Simulation summary

Task: estimate the r²SCAN result for Sr2AlH7 in C2/c.
Answer: electron effective mass along the b axis 0.87 m₀, effective mass of electrons at an angle of 6° to [10−1] 1.1 m₀ and effective mass of electrons at an angle of 26° to [101] 1.6 m₀

Task: estimate the r²SCAN result for ScTaC in Pmmn.
Answer: V/N 15.5 A^3/atom

Task: estimate the r2SCAN+U+rVV10 result for Ti2IBr3 in Pmn21.
Answer: Ti-projected spin moment magnitude from a calculation with spin-orbit coupling 1.62 μB

Task: estimate the evGW0@r2SCAN result for H2Cd2O3 in P-3m1.
Answer: calculated band gap Eg 2.31 eV

Q: What does r²SCAN give for galena (lead sulphide) in Fm-3m (gap: HSE06, wavelength: 248, thickness: 500)?
A: The calculated Kane energy parameter of the lowest vertical band-to-band transition is 0.90 eV.

Q: What does r2SCAN with HSE06 band edges give for a N antisite on the Zn site (N_Zn) in Zn4P6ON12 in I-43m (in equilibrium with the phases into which the crystal would decompose)?
A: The formation energy at the VBM for charge state -3 is 17.42 eV.

Task: estimate the mBJ result for Cs4WO5 in I4.
Answer: me* 3.39 m₀

Q: What does HSE06 give for Cu2HgSiS4 in I-42m?
A: The directionally averaged hole effective mass (harmonic mean) is 0.544 m₀.

Q: What does PBEsol + SOC give for kotulskite (PdTe) in P63/mmc?
A: The superconducting Tc for a Coulomb pseudopotential of 0.10 is 3.9 K and the superconducting Tc for a Coulomb pseudopotential of 0.16 is 2.0 K.

Q: What does optB86b-vdW give for α-titanium in P63/mmc?
A: The c33 is 194 GPa, the c44 is 42.1 GPa and the c66 is 48.7 GPa.
In the lab, Ti (P63/mmc) shows a C33 of 181 GPa (α (hcp), single crystal, 298 K), a C44 of 46.5 GPa (α (hcp), single crystal, 298 K) and a C66 of 35.2 GPa (hexagonal, single crystal, 298 K).

Q: What does HSE06 give for brownmillerite Sr2Co2O5 in Ima2 (remark: in its own antiferromagnetic order)?
A: The net spin moment is 0.00 μB per atom.

Task: estimate the r2SCAN+U result for Tl2CuNiCl6 in I4/mmm.
Answer: Cu–Cl nearest-neighbor distance 2.30 Å, Ni–Cl nearest-neighbor distance 2.31 Å and Tl–Cl nearest-neighbor distance 3.38 Å

Q: What does r2SCAN+rVV10 with HSE06 band edges give for Pnnm In4Te3(010) on Pbcn CaB2O4(101)?
A: The Ev(In4Te3) - Ev(CaB2O4) is 4.35 eV and the Ec(In4Te3) - Ec(CaB2O4) is -2.40 eV.

Task: estimate the HSE06 result for the (100) surface of Ir4Al in I4/m (9.0 Å film).
Answer: work function 4.80 eV

Task: estimate the r2SCAN + SOC result for p-type conduction in chalcopyrite-type CuPN2.
Answer: S at carrier concentration 1e+18 cm⁻³ and T = 600 K 868 μV K⁻¹, S at carrier concentration 1e+19 cm⁻³ and T = 600 K 670 μV K⁻¹, S at carrier concentration 1e+20 cm⁻³ and T = 600 K 472 μV K⁻¹ and S at carrier concentration 1e+21 cm⁻³ and T = 600 K 275 μV K⁻¹

Task: estimate the r²SCAN result for CrNi4 in I4/m.
Answer: net spin moment 0.00 μB per atom

Q: What does r²SCAN give for double perovskite Ca2InNbO6?
A: The elastic tensor component C46 is -1.7 GPa.

Task: estimate the r2SCAN with HSE06 band edges result for interstitial H in InGaN2 in Pmc21.
Answer: (+1/0) defect level above the top of the valence band 1.57 eV and (+1/0) defect level below the bottom of the conduction band 0.01 eV

Task: estimate the r²SCAN result for K2Ca3Si3O10 in C2/c (at 300 K).
Answer: κph 1.5 W/m-K, lattice thermal conductivity κl in the absence of isotopic disorder 1.5 W/m-K, lattice thermal conductivity at a crystallite size of 100 nm 1.4 W/m-K, lattice contribution to the thermal diffusivity 0.65 mm²/s, CV per unit volume 2.28 MJ/(m³ K) and heat-capacity-weighted anharmonic phonon linewidth as a percentage of frequency 4.0

Task: estimate the OFR2 result for the (10-11) surface of CuAl4 in R-3m (9.7 Å film).
Answer: work function 4.16 eV

Task: estimate the WC result for Y4AlS3 in I4/mmm (remark: doubtful: it includes the strain energy of another functional's geometry).
Answer: formation energy -1.67 eV/atom

Q: What does r2SCAN+rVV10 give for TiN(110) with a La(111) overlayer?
A: The interfacial cleavage energy is 3.03 J/m^2, the adhesion energy Wad (capped at twice the metal's surface energy) is 1.70 J/m^2, the angle of contact is 0 ° and the interfacial separation is 2.03 Å.

Q: What does r²SCAN give for LiNpS2 in I41/amd?
A: The m*_DOS (electrons) is 0.81 m₀, the Nc at room temperature is 1.8e+19 cm⁻³, the energy separation to the next conduction band of the same spin is 0.00 eV, the opposite-spin CB edge relative to the overall CB minimum is 0.52 eV, the hole effective mass is 1.6 m₀ and the mdh* is 1.1 m₀.

Q: What does rVV10 give for ZrIr2SSe5 in Cm (at 4.5 GPa)?
A: The V/N is 20.4 A^3/atom.